DFT results

Formula	Space group	Case	Theory	Remark	Result
InAsS$_{3}$	No. 36	S vacancy, Wyckoff 4a (0, 0.08, 0.34), at the chemical potential limit that most favors the defect	r2SCAN+rVV10 with HSE06 band edges	further charges may be stable	formation energy (charge +2, Fermi level at VBM) -0.31 eV; formation energy (charge 0, Fermi level at VBM) 1.68 eV; formation energy (charge -1, Fermi level at VBM) 2.77 eV; formation energy (charge -2, Fermi level at VBM) 3.86 eV
BaGe$_{2}$P$_{2}$	No. 105	P-site Si, in the growth limit that most favours this defect	r2SCAN with HSE06 band edges	-	formation energy (charge 0, Fermi level at VBM) 1.87 eV; formation energy (charge -1, Fermi level at VBM) 2.43 eV
Ga4SnS7	Pc	interstitial S, in the growth that favours it most	r2SCAN with HSE06 band edges	further charges may be stable	formation energy (charge +2, Fermi level at VBM) -0.40 eV; formation energy (charge +1, Fermi level at VBM) 0.73 eV; formation energy (charge 0, Fermi level at VBM) 1.70 eV; formation energy (charge -1, Fermi level at VBM) 3.82 eV; formation energy (charge -2, Fermi level at VBM) 6.04 eV
MgMo$_{3}$S$_{4}$	No. 2	S-site Cl, Wyckoff position 2i (0.21, 0.67, 0.2), at the chemical potential limit that most favours the defect	r2SCAN with HSE06 band edges	-	formation energy (charge +1, Fermi level at VBM) 0.57 eV
ordered Mg$_{0.75}$Zn$_{0.25}$O	No. 215	Zn-site Li, in the growth limit that most favours this defect	r2SCAN with HSE06 band edges	further charges may be stable	formation energy (charge +1, Fermi level at VBM) 2.52 eV; formation energy (charge 0, Fermi level at VBM) 1.56 eV; formation energy (charge -1, Fermi level at VBM) 3.36 eV
MgCd$_{2}$ZnSe$_{4}$	No. 82	Zn-site Li, in the growth limit that most favours this defect	r2SCAN+rVV10 with HSE06 band edges	further charges may be stable	formation energy (charge +1, Fermi level at VBM) 1.12 eV; formation energy (charge -1, Fermi level at VBM) 1.44 eV
LaMg$_{2}$NbN$_{4}$	No. 31	Nb vacancy, in the growth limit that most favours this defect	r2SCAN with HSE06 band edges	further charges may be stable	formation energy (charge +2, Fermi level at VBM) 3.07 eV; formation energy (charge +1, Fermi level at VBM) 3.90 eV; formation energy (charge 0, Fermi level at VBM) 6.17 eV; formation energy (charge -1, Fermi level at VBM) 8.35 eV; formation energy (charge -2, Fermi level at VBM) 11.34 eV
LaGaOS2	Pbcm	F on S's site, site 4d at 0.34 0.51 0.25, in the growth that favours it most	r2SCAN with HSE06 band edges	-	formation energy (charge +1, Fermi level at VBM) -0.66 eV; formation energy (charge 0, Fermi level at VBM) 1.82 eV; formation energy (charge -1, Fermi level at VBM) 3.68 eV
ordered Ba$_{0.25}$Sr$_{0.75}$F$_{2}$	No. 221	F-site S, in the growth limit that most favours this defect	r2SCAN with HSE06 band edges	further charges may be stable	formation energy (charge +3, Fermi level at VBM) -5.05 eV; formation energy (charge +2, Fermi level at VBM) -2.83 eV; formation energy (charge 0, Fermi level at VBM) 3.14 eV; formation energy (charge -1, Fermi level at VBM) 7.93 eV
LaPdSbO$_{6}$	No. 149	Sb vacancy, Δμ from equilibrium with the host's decomposition products	r2SCAN with HSE06 band edges	-	formation energy (charge -3, Fermi level at VBM) 13.56 eV; formation energy (charge -5, Fermi level at VBM) 19.28 eV
Ca$_{2}$(Se$_{2}$O$_{5}$)(SeO$_{3}$)	No. 2	O-site S, Wyckoff position 2i (0.25, 0.07, 0.96), at the chemical potential limit that most favours the defect	r2SCAN with HSE06 band edges	further charges may be stable	formation energy (charge +1, Fermi level at VBM) 3.13 eV; formation energy (charge 0, Fermi level at VBM) 4.26 eV
BaAg$_{2}$SnSeS$_{3}$	No. 1	Ag vacancy, Wyckoff 1a (0, 0, 0), at the chemical potential limit that most favors the defect	r2SCAN+rVV10 with HSE06 band edges	-	formation energy (charge 0, Fermi level at VBM) 0.26 eV; formation energy (charge -1, Fermi level at VBM) 0.30 eV
In3GaO6	Ia-3	In on Ga's site, in the growth that favours it most	r2SCAN with HSE06 band edges	Its formation energy is below zero at every Fermi level, so either the crystal takes up this defect in bulk, or a competing phase that would limit it isn't listed	formation energy (charge 0, Fermi level at VBM) -0.27 eV
Na$_{2}$BeB$_{2}$O$_{5}$	No. 15	Be-site Li, in the growth limit that most favours this defect	r2SCAN with HSE06 band edges	further charges may be stable	formation energy (charge +1, Fermi level at VBM) 1.32 eV; formation energy (charge 0, Fermi level at VBM) 1.11 eV; formation energy (charge -1, Fermi level at VBM) 3.75 eV
BiSbTe$_{3}$	No. 10	Te antisite on the Sb site, in the growth limit that most favours this defect	r2SCAN+rVV10 with HSE06 band edges	further charges may be stable	formation energy (charge +1, Fermi level at VBM) 0.28 eV; formation energy (charge 0, Fermi level at VBM) 0.72 eV; formation energy (charge -1, Fermi level at VBM) 1.08 eV
Nb$_{2}$NiRuSn$_{2}$	No. 122	Sn-site In, in the growth limit that most favours this defect	r2SCAN with HSE06 band edges	-	formation energy (charge 0, Fermi level at VBM) 1.05 eV; formation energy (charge -1, Fermi level at VBM) 1.05 eV
AgZn$_{2}$AlTe$_{4}$	No. 121	Te vacancy, in the growth limit that most favours this defect	r2SCAN+rVV10 with HSE06 band edges	-	formation energy (charge +2, Fermi level at VBM) 1.60 eV; formation energy (charge +1, Fermi level at VBM) 2.74 eV; formation energy (charge 0, Fermi level at VBM) 2.42 eV; formation energy (charge -1, Fermi level at VBM) 3.88 eV; formation energy (charge -2, Fermi level at VBM) 5.47 eV; formation energy (charge -3, Fermi level at VBM) 8.08 eV
Mg$_{2}$ZnO$_{3}$	No. 164	Mg-site Li, in the growth limit that most favours this defect	r2SCAN with HSE06 band edges	further charges may be stable	formation energy (charge +1, Fermi level at VBM) 2.08 eV; formation energy (charge 0, Fermi level at VBM) 1.12 eV; formation energy (charge -1, Fermi level at VBM) 2.12 eV
CsBa2Ta3O10	P4/mmm	interstitial Ta, in the growth that favours it most	r2SCAN with HSE06 band edges	further charges may be stable	formation energy (charge +5, Fermi level at VBM) -15.00 eV; formation energy (charge +4, Fermi level at VBM) -12.05 eV
Bi$_{3}$SbTe$_{6}$	No. 11	Te vacancy, lattice site 2e (0.75, 0.25, 0.22), growth environment where the defect forms most readily	r2SCAN+rVV10 with HSE06 band edges	further charges may be stable	formation energy (charge +2, Fermi level at VBM) -0.22 eV; formation energy (charge +1, Fermi level at VBM) 0.70 eV; formation energy (charge 0, Fermi level at VBM) 1.06 eV
K$_{3}$BAs$_{2}$	No. 15	B-site Be, in the growth limit that most favours this defect	r2SCAN+rVV10 with HSE06 band edges	further charges may be stable	formation energy (charge 0, Fermi level at VBM) 0.83 eV; formation energy (charge -1, Fermi level at VBM) 1.77 eV
In2Se2S	C2/m	Se on In's site, site 4i at 0.12 0 0.44, in the growth that favours it most	r2SCAN+rVV10 with HSE06 band edges	The perfect crystal gains by a distortion that a defect or a carrier set off in another calculation, so it is probably unstable at 0 K, and these numbers are for the undistorted form	formation energy (charge +1, Fermi level at VBM) -0.02 eV; formation energy (charge 0, Fermi level at VBM) 0.96 eV; formation energy (charge -1, Fermi level at VBM) 2.13 eV
BaAsSe$_{3}$	No. 14	Se-site Sb, lattice site 4e (0.36, 0.5, 0.27), growth environment where the defect forms most readily	r2SCAN+rVV10 with HSE06 band edges	further charges may be stable	formation energy (charge +1, Fermi level at VBM) 1.54 eV; formation energy (charge 0, Fermi level at VBM) 2.20 eV; formation energy (charge -1, Fermi level at VBM) 3.44 eV
cubic antiperovskite Ca$_{3}$BiN	-	Bi-site O, in the growth limit that most favours this defect	r2SCAN with HSE06 band edges	-	formation energy (charge +1, Fermi level at VBM) 2.01 eV; formation energy (charge 0, Fermi level at VBM) 2.58 eV; formation energy (charge -1, Fermi level at VBM) 3.71 eV
cubic ZrOS	-	S-site F, in the growth limit that most favours this defect	r2SCAN with HSE06 band edges	-	formation energy (charge +1, Fermi level at VBM) -1.73 eV; formation energy (charge 0, Fermi level at VBM) 1.76 eV
Sc$_{3}$GaO$_{6}$	No. 148	native O interstitial, in the growth limit that most favours this defect	r2SCAN with HSE06 band edges	further charges may be stable	formation energy (charge +1, Fermi level at VBM) 1.61 eV; formation energy (charge 0, Fermi level at VBM) 2.59 eV; formation energy (charge -1, Fermi level at VBM) 5.67 eV; formation energy (charge -2, Fermi level at VBM) 8.11 eV
CaB4S7	Pmn21	S on B's site, site 4b at 0.12 0.67 0.37, in the growth that favours it most	r2SCAN with HSE06 band edges	further charges may be stable	formation energy (charge -3, Fermi level at VBM) 10.88 eV
PdGeO$_{4}$	No. 12	Ge-site As, Δμ from equilibrium with the host's decomposition products	r2SCAN+rVV10 with HSE06 band edges	further charges may be stable	formation energy (charge +1, Fermi level at VBM) -1.93 eV; formation energy (charge 0, Fermi level at VBM) 0.14 eV
YAgTe$_{2}$	No. 113	Y-site Mg, in the growth limit that most favours this defect	r2SCAN+rVV10 with HSE06 band edges	-	formation energy (charge 0, Fermi level at VBM) 0.69 eV; formation energy (charge -1, Fermi level at VBM) 0.71 eV
Ge$_{3}$TeSe$_{2}$	No. 156	interstitial H, in the growth limit that most favours this defect	r2SCAN+rVV10 with HSE06 band edges	-	formation energy (charge +1, Fermi level at VBM) 1.19 eV; formation energy (charge 0, Fermi level at VBM) 1.78 eV; formation energy (charge -1, Fermi level at VBM) 1.95 eV
Cu$_{2}$GaBS$_{4}$	No. 82	S antisite on the Ga site, in the growth limit that most favours this defect	r2SCAN with HSE06 band edges	further charges may be stable	formation energy (charge 0, Fermi level at VBM) 2.85 eV; formation energy (charge -1, Fermi level at VBM) 3.99 eV; formation energy (charge -2, Fermi level at VBM) 5.72 eV; formation energy (charge -3, Fermi level at VBM) 7.98 eV
CsErZnSe$_{3}$	No. 63	Se-site F, 8f (0, 0.38, 0.56), growth conditions giving the lowest defect formation energy	r2SCAN+rVV10 with HSE06 band edges	-	formation energy (charge +1, Fermi level at VBM) -0.25 eV; formation energy (charge 0, Fermi level at VBM) 1.96 eV; formation energy (charge -1, Fermi level at VBM) 3.92 eV